r2SCAN+rVV10 with HSE06 band edges gives Pm_Na in triclinic Na2SiO2(OH)2·4H2O in P-1 (site 2i at 0.13 0.31 0.16, in the growth that favours it most) (remark: further charges may be stable) a formation energy with the Fermi level at midgap of 3.49 eV.

r2SCAN+D3(BJ)-ATM gives MgY2ZrN4 in I-42m a ΔHf of -1.56 eV per atom.

DFT-r2SCAN gives ScPt2Au in I-4m2 a N_3d(EF) of Sc in states/(eV·Sc atom) of 0.34, a N_5d(EF) of Pt in states/(eV·Pt atom) of 0.14 and a N_5d(EF) of Au in states/(eV·Au atom) of 0.040.

DFT-PBEsol gives monoclinic InAlBAs3 in Cm an atomic volume of 20.9 Å³ per atom.

DFT-r2SCAN predicts that tetragonal Ta-Ir compound TaIr2 in I4_1/amd has an incompressibility of 324 GPa.

DFT-r2SCAN predicts that La_Sc in orthorhombic Sc-Ni-Zn compound ScNiZn4 in Pmma (1 in 4) has a substitution energy of 0.24 eV.

r2SCAN+U predicts that rhombohedral thallium mercury uranium iodide TlHg2UI6 in R-3 has a ΔHf of -0.64 eV per atom.

HSE06 + spin-orbit coupling predicts that free carriers (electrons) in monoclinic UO2(H2AsO4)2·H2O in C2/c (remark: The electrons are so heavy that they may hop rather than move in bands, which the calculation assumes) has a S (600 K, doping 1e+18 cm⁻³) of -814 uV/K, a S (600 K, doping 1e+19 cm⁻³) of -616 uV/K, a S (600 K, doping 1e+20 cm⁻³) of -417 uV/K and a S (600 K, doping 1e+21 cm⁻³) of -214 uV/K.

DFT-r2SCAN predicts that a cubic Co21Ge2B6(111) slab in Fm-3m (top layer 7 Co, then Co and, on the other side, top layer Co, then Ge) has an average surface energy of the two slab faces of 2.17 J/m² and a tensile surface stress averaged over both faces and all in-plane directions of 2.2 N/m.

DFT-r2SCAN gives rhombohedral CuSb3(PO4)6 in R3 (at 600 K) a κph of 1.3 W/m·K, a kL (no isotope scattering) of 1.3 W/m·K, a phonon thermal conductivity for a grain size of 100 nm of 1.3 W/m·K, a thermal diffusivity due to phonons of 0.48 mm²/s, a constant-volume volumetric heat capacity ρc_v of 2.76 MJ/(m³ K) and an anharmonic phonon line width in % of frequency (heat-capacity-weighted average) of 5.5.

r2SCAN+rVV10 gives a monoclinic bismuth tin selenide BiSn3Se6(100) slab in P2_1/m (top layer Sn, then Se (out of SnSe), Se, Bi and Se and, on the other side, top layer Sn, then Se, Se, Sn (out of SnSe), Se and Sn) an average surface energy of the two slab faces of 0.33 J/m² and a tensile surface stress averaged over both faces and all in-plane directions of 0.5 N/m.

DFT-r2SCAN predicts that tetragonal CaCo2SiAs in I4mm has a principal EFG component Vzz at the Ca site of -1.28 ×10²¹ V/m², an electric field gradient asymmetry η at the calcium nucleus of 0.20, a Ca quadrupolar coupling constant CQ (absolute value) of 1.26 MHz, a position of the highest-frequency peak in the calcium NQR spectrum of 0.270 MHz, a principal EFG component Vzz at the Co site of -2.58 ×10²¹ V/m² and an electric field gradient asymmetry η at the cobalt nucleus of 0.93.

DFT-r2SCAN predicts that TiIrSi in Pnma has an average Bader volume of Ti of 9.8 Å³, an average Bader volume of Ir of 22.0 Å³ and an average Bader volume of Si of 11.5 Å³.

r2SCAN+rVV10 gives monoclinic AuAsSe in P2_1/c an in-plane electron mass of 0.15 m0, a me* (DOS) of 0.35 m0, a NC (300 K) of 5.3e+18 per cm³, a gap to the next-higher conduction band of 0.50 eV, a mh* of 0.54 m0 and an in-plane hole mass of 0.49 m0.

r2SCAN with HSE06 band edges gives Eu_Sr in α-NaFeO2-type SrHfN2 (in the growth that favours it most) a formation energy with the Fermi level at midgap of -0.15 eV.

r2SCAN+U predicts that ZnMnSi2O6 in C2/c has a net magnetization of 0.00 μB/atom.